When CO2 (solid, Pa-3) at ambient pressure is measured, the refractive index is 1.41 (at 589 nm). When orthorhombic CO2 [Pbcn, orthorhombic] (at 1.5 GPa) is calculated with G0W0+BSE, the binding energy of the lowest direct exciton is 4.198 eV and the refractive index at 589 nm with excitons is 1.473.
When tetragonal V2WMn [P4/mmm, tetragonal] is calculated with r²SCAN, the field gradient Vzz (Mn) is -2.48 ×10²¹ V/m², the field gradient's asymmetry (Mn) is 0.00, the quadrupole coupling size (Mn) is 19.8 MHz and the highest NQR line (Mn) is 5.95 MHz.
When the (0 0 1) facet of monoclinic (NH4)2PaF7 [P21/c, monoclinic] (terminated by half a plane of H, with H beneath, from the bulk band edges) is calculated with r2SCAN+rVV10, the surface electron affinity is 3.32 eV.
When Ag2CuInSe4 [I-42m] is calculated with r²SCAN, the highest NQR line (In) is 31.8 MHz, the field gradient Vzz (Se) is -13.9 ×10²¹ V/m² and the field gradient's asymmetry (Se) is 0.76.
When hexagonal Ti16N17 [P-6m2, hexagonal] is calculated with r2SCAN+rVV10, the net moment is 0.00 μB per atom.
We ran r2SCAN+rVV10 on monoclinic K3In4Br8 [C2/m, monoclinic] and found that its band centre from the valence band top (filled shells, Br 4p) is -3.28 eV.
We ran r2SCAN+SOC on mobile electrons in EuGe2-type CaSi2 (remark: The undoped crystal's own electrons and holes change the coefficient by 10 μV/K or more up to 10²¹ per cm³ at 300 K, up to 10²¹ at 600 K and up to 10²¹ at 900 K, and the second set's often at heavier doping and lower temperature too. Those values hang on the overlap, and on giving electrons and holes the same relaxation time. r2SCAN can close a real gap) and found that its highest power factor over relaxation time (300 K) is 3.1 ×10¹⁰ W/(m K² s), its highest power factor over relaxation time (600 K) is 12 ×10¹⁰ W/(m K² s) and its highest power factor over relaxation time (900 K) is 25 ×10¹⁰ W/(m K² s).
When hexagonal SmAgPb [P63mc, hexagonal] is calculated with r²SCAN (remark: metallic, and in good metals electrons carry most of the heat), the bulk over shear modulus is 1.79, the longitudinal sound speed is 3.47 km/s, the transverse sound speed is 1.96 km/s, the mean sound speed is 2.18 km/s, the Debye temperature is 220 K and the minimum lattice thermal conductivity is 0.47 W/(m K).
We ran r²SCAN on tetragonal SrAu2Si2 [I4/mmm, tetragonal] and found that its unscreened plasma energy of free electrons is 6.52 eV, its least unscreened plasma energy over polarisations is 4.56 eV, its lowest plasmon is 12.63 eV, its plasmonic quality −ε1/ε2 at 633 nm is 0.96 and its sunlight absorbed by an opaque piece is 33 %.
We ran r2SCAN+U on orthorhombic Ni3CoF8 [C222, orthorhombic] and found that its energy of formation is -2.22 eV per atom.
When tetragonal Ba2NiO2F2 [I4/mmm, tetragonal] is calculated with AM05+U (remark: doubtful: the run may have ended in a false, metastable or unconverged electronic or spin state), the computed band gap is 0.00 eV.
When a 2D sheet of rhombohedral YBr3 [R-3, rhombohedral] (2 layers) is calculated with r2SCAN+D3(BJ), the cleavage energy is 0.17 J/m².